non-SCC DFTB+LJ (tight binding) gives C₁₆H₈N₂ (P-1, no. 2) (at 2 GPa) a theoretical VBM–CBM gap of 2.07 eV. r²SCAN gives MgPd4Bi (C2/m) a shear modulus μ of 27.2 GPa, an elastic modulus of 76.0 GPa, a transverse contraction ratio of 0.40, a density of 10.8 g/cm3, a bulk modulus of 123 GPa and a universal anisotropic index of 1.6. r²SCAN gives AmAl₃CaO₇ (P2₁, no. 4) a modulus of the Am atomic spin moment with SO coupling of 5.29 Bohr magnetons and a total spin mag. moment incl. SO coupling of 5.84 μB per formula unit. GGA-PBEsol predicts that UNa₂O₄ (Pbam, no. 55) (+4.5% shear, axes [010] and [100]) has a wavenumber of the lowest-lying optical phonon at the Brillouin zone centre (negative if imaginary) of 55.63 cm-1, an average ε_∞ of 3.837 and a mean long-wavelength refractive index of 1.959. r²SCAN gives IrFe₁₄V (Cmmm, no. 65) a volume per atom of 12.0 Å3/atom. HSE06 + spin-orbit coupling predicts that the GaP–AlAs heterointerface, (001) orientation, at the in-plane lattice constant of AlAs₀.₁₈₇₅P₀.₈₁₂₅ has a conduction band offset (second layer relative to the first layer) of -0.315 eV, a valence band offset (first layer relative to the second layer) of 0.005 eV, a theoretical band gap of the first layer of 2.040 eV and a theoretical band gap of the second layer of 1.730 eV. r2SCAN+rVV10 with HSE06 band edges predicts that V on La's site in La2GeI2 (R-3m) (in the growth that favours it most) (remark: further charges may be stable) has an energy of formation for net charge +2 with the electron chemical potential at the VBM of 1.80 eV, an energy of formation for net charge +1 with the electron chemical potential at the VBM of 2.00 eV, an energy of formation for net charge 0 with the electron chemical potential at the VBM of 2.35 eV and an energy of formation for net charge -1 with the electron chemical potential at the VBM of 2.80 eV. r2SCAN shifted to the HSE06 gap gives SrAsF₅ (Pbcm, no. 57) a lowest photon energy with direct absorption coefficient α_dir ≥ 1 μm⁻¹ of 7.05 eV, a theoretical absorption threshold measured from the band-gap energy of 0.21 eV, a lowest photon energy with direct absorption coefficient α_dir ≥ 10 μm⁻¹ of 7.18 eV, an absorption coefficient at 589 nm from direct transitions of 0.00 per μm and an ideal solar cell efficiency for a 0.5 μm thick absorber with direct absorption only of 0.0 %.